Calculated properties

According to DFT-r2SCAN, Pb4SSe3 [Cmmm] (remark: doubtful) has a hole effective mass (harmonic mean over directions) of 0.134 m0.
According to DFT-PBEsol, Cs₆OS₂ [P-3m1] (remark: doubtful) has a hole effective mass (harmonic mean over directions) of 1.639 m0.
At the DFT-PBEsol level, BaClLuTe₂ [P4/mmm] shows a hole effective mass (harmonic mean over directions) of 0.332 m0, a modulus of rigidity (Hill average) of 22.92 GPa, a polycrystalline Young's modulus (Hill) of 58.43 GPa, a c11 of 92.30 GPa and a c12 of 21.99 GPa.
At the DFT-r2SCAN level, AgBr₆Cs₂P [Fm-3m] shows a hole effective mass (harmonic mean over directions) of 0.349 m0.
At the PBEsol+D3 level, KLuS2 [R-3m] shows a hole effective mass (harmonic mean over directions) of 0.467 m0.
According to DFT-r2SCAN, cubic cesium lead chloride [Pm-3m] has a hole effective mass (harmonic mean over directions) of 0.215 m0.
At the HLE16 level, ordered K₀.₅Na₁.₅O [P-4m2] (remark: doubtful) shows a hole effective mass (harmonic mean over directions) of 6.212 m0.
According to DFT-r2SCAN, ordered AgSn₀.₅Ge₀.₅Br₃ [R3] (remark: doubtful: two programs disagree under PBEsol) has a hole effective mass (harmonic mean over directions) of 1.289 m0.
At the WC level, CdPb₂Se₂Te [P-3m1] shows a hole effective mass (harmonic mean over directions) of 0.599 m0.
According to DFT-r2SCAN, InGa5Al2P8 [R3m] has a hole effective mass (harmonic mean over directions) of 0.376 m0.
According to DFT-PBEsol, RbCdInCl6 [P312] (remark: doubtful) has a hole effective mass (harmonic mean over directions) of 5.998 m0.
At the rVV10 level, C₄H₆N₆O₃ [C2/c] (ε_biax = +2.4% in the (001) plane) (remark: doubtful) shows a hole effective mass (harmonic mean over directions) of 6.344 m0.
According to DFT-HSE06, cubic potassium hexabromotellurate (uniaxial strain ∥ [001]: -1%) (remark: doubtful) has a hole effective mass (harmonic mean over directions) of 1.470 m0.
According to DFT-PBEsol, Al₃Ga₂InP₆ [P3m1] has a hole effective mass (harmonic mean over directions) of 0.363 m0, a modulus of rigidity (Hill average) of 43.56 GPa, a polycrystalline Young's modulus (Hill) of 111.0 GPa, a c11 of 144.9 GPa and a c12 of 55.63 GPa.
At the MGGAC level, RbBaP [F-43m] (remark: doubtful) shows a hole effective mass (harmonic mean over directions) of 1.433 m0.
According to WC, ordered Ga₂Se₀.₅S₀.₅Te₂ [P1] has a hole effective mass (harmonic mean over directions) of 0.352 m0.